Calculated properties

MoFe$_{3}$Si$_{2}$ (P4/mmm) (+1.6% [001] uniaxial strain, lateral dimensions fixed) was studied in GGA-PBEsol, where its lowest Γ-point phonon frequency excluding acoustic modes (imaginary reported as negative) equals 138.1 1/cm. Within r²SCAN+rVV10, the interface between Pb (001) and Nb$_{2}$O$_{5}$ (111) is found to have an interfacial distance of 2.33 Å. Within r²SCAN+rVV10, C$_{15}$H$_{8}$BrCl$_{2}$FO (Pc) is found to have a conduction-band density-of-states effective mass of 10 m₀, a N$_{C}$ (300 K) of 7.9e+20 per cm³, an energy distance from the lowest conduction band to the next of 0.00 eV, an effective hole mass of 6.4 m₀, a m*$_{DOS}$,h of 7.8 m₀ and a N$_{v}$ at 300 K of 5.4e+20 per cm³. Within r²SCAN+rVV10, FeO(O$_{2}$)(SO$_{4}$) (P-1) is found to have a stiffness coefficient c$_{24}$ of 1.3 GPa, a stiffness coefficient c$_{25}$ of -3.6 GPa, a stiffness coefficient c$_{26}$ of 0.2 GPa, a stiffness coefficient c$_{34}$ of -1.6 GPa, a stiffness coefficient c$_{35}$ of 3.6 GPa and a stiffness coefficient c$_{36}$ of 0.7 GPa. Sc3CoGa3Sn2 (P-62m) was studied in r²SCAN, where its tin electric field gradient (V$_{zz}$) equals -13.9 ×10²¹ V/m² and its quadrupole asymmetry parameter for tin equals 0.00. Within r²SCAN, CaPdIrO$_{6}$ (P-31c) (at a temperature of 300 K) is found to have a third- to second-order force ratio F$_{3}$/F$_{2}$ in percent at classical thermal displacements of 14, a percentage contribution of four-phonon processes to the scattering of heat-carrying phonons of 4 and a percentage of lattice thermal conductivity from wave-like tunnelling of 2. Hf$_{2}$AsP (P6$_{3}$/mmc) was studied in r²SCAN, where its lightness (L*) equals 74, its colour parameter a* equals 0.00, its b* value equals 2 and its chroma in the CIE L*a*b* colour space equals 2. Within r²SCAN, FeCo$_{2}$Al$_{4}$ (I4/mmm) is found to have a stiffness coefficient c$_{11}$ of 254 GPa, a stiffness coefficient c$_{12}$ of 70.3 GPa, a stiffness coefficient c$_{13}$ of 79.2 GPa, a stiffness coefficient c$_{33}$ of 230 GPa, a stiffness coefficient c$_{44}$ of 117 GPa and a stiffness coefficient c$_{66}$ of 113 GPa. Within r²SCAN, YScAl$_{3}$Si$_{2}$ (Cm) is found to have a Fermi-level density of states of 0.29 per eV per atom. Within r²SCAN, LaAgZn$_{2}$ (Fm-3m) is found to have a plasma frequency ω$_{p}$ of 3.55 eV, an RMS Fermi velocity of 5.19 ×10⁵ m/s and a ρλ of 21.6 ×10⁻¹⁶ Ω m². Within r²SCAN, Hf substituting for Ti (site 1 of 2) in Ti4MoC5 (R-3m) (1 in 16) is found to have a ΔE$_{sub}$ of 0.24 eV. Within r²SCAN, ScCoGa3 (Pm-3m) is found to have a scandium electric field gradient (V$_{zz}$) of 3.46 ×10²¹ V/m², a quadrupole asymmetry parameter for scandium of 0.00, a Sc quadrupolar coupling magnitude of 18.4 MHz, a highest Sc NQR frequency of 3.95 MHz, a cobalt electric field gradient (V$_{zz}$) of 3.25 ×10²¹ V/m² and a quadrupole asymmetry parameter for cobalt of 0.00. Within GW (G0W0@r²SCAN), Ba$_{2}$MgC$_{6}$O$_{6}$N$_{6}$ (R-3) is found to have a calculated E$_{g}$^dir of 6.83 eV, a quasi-particle pole strength at the valence band top of 0.79, a renormalisation factor Z at the conduction-band minimum of 0.82, a calculated band-gap energy (incl. SOC) of 6.83 eV and a calculated minimum direct band gap with spin-orbit coupling of 6.83 eV. Within r²SCAN, Y$_{8}$SiSe$_{3}$S$_{3}$ (R-3m) is found to have a stiffness coefficient c$_{11}$ of 140 GPa, a stiffness coefficient c$_{12}$ of 42.0 GPa, a stiffness coefficient c$_{13}$ of 52.5 GPa, a stiffness coefficient c$_{33}$ of 124 GPa, a stiffness coefficient c$_{44}$ of 57.8 GPa and a stiffness coefficient c$_{14}$ of -16.0 GPa. amorphous Hf83Si10La7 oxide was studied in r²SCAN with HSE06's shift (remark: a learned potential made the glass), where its calculated E$_{g}$ (Tauc) equals 5.650 eV and its n at 633 nm equals 2.020. Within r²SCAN+rVV10, MnGeAsO (P4/nmm) is found to have a lightness (L*) of 64, a colour parameter a* of 0.00, a b* value of -2 and a chroma in the CIE L*a*b* colour space of 2.